DFT results

When TaGe₂ (space group P6₂22) is calculated with PET-OMat-S (machine-learned potential), the conventional cell volume is 148.2 Å³, the number of formula units Z is 3 and the volume per atom is 16.46 Å³.

When KNa₂InF₆ (space group R3) is calculated with r²SCAN, the unit-cell volume (hexagonal axes) is 461.7 Å³ and the number of atoms in the cell is 30.

When chalcopyrite LiInTe2 (space group I-42d) is calculated with GGA-PBEsol, the unit cell volume is 518.8 Å³ and the number of atoms in the cell is 16.

When NaBiTc2O6 (space group Pmc21) is calculated with r²SCAN, the unit cell volume (20 atoms) is 237.2 Å³.

We ran MACE-MPA-0 (machine-learned potential) on RbLaS₂ (space group R3̄m) and found that its unit cell volume (hexagonal axes) is 375.7 Å³ and its number of formula units Z is 3.

We ran r²SCAN on NaTl₂LuF₆ (space group Fm3̄m) and found that its unit-cell volume (40 atoms) is 668.0 Å³.

We ran GGA-PBE on Pt₂GeSi (space group Pmc2₁) and found that its volume of the unit cell is 129.3 Å³ and its number of formula units Z is 2.

When BaGaF5 (space group C2/c) is calculated with r²SCAN, the unit-cell volume is 487.7 Å³ and the number of atoms in the cell is 28.

We ran sX-LDA on ZnCd₂HgSe₄ (space group Cm) and found that its cell volume is 426.7 Å³, its number of formula units Z is 2 and its volume per atom is 26.67 Å³.

When ordered SiSe₁.₅S₀.₅ (space group I2₁2₁2₁) is calculated with r²SCAN+rVV10, the unit cell volume (24 atoms) is 569.8 Å³.

We ran r²SCAN on MnFe₃N₅ (space group P3m1) and found that its cell volume V is 90.54 Å³ and its number of atoms in the cell is 9.

When CuO (space group P6₃mc) is calculated with GGA-PBEsol, the unit cell volume (Z = 2) is 44.05 Å³.

We ran PET-MAD-S 1.6 (machine-learned potential) on Nb₆AlSiC₄ (space group P6̄m2) and found that its unit cell volume (Z = 1) is 159.6 Å³.

When TaSbO₅ (space group Amm2) is calculated with GGA-PBE, the unit cell volume is 197.6 Å³ and the number of formula units Z is 2.

When CaO (space group F4̄3m) is calculated with r²SCAN, the cell volume is 143.2 Å³ and the number of formula units Z is 4.

When LuSc₃Mn₄Si₄ (space group Pm) is calculated with r²SCAN, the unit cell volume (Z = 1) is 202.6 Å³.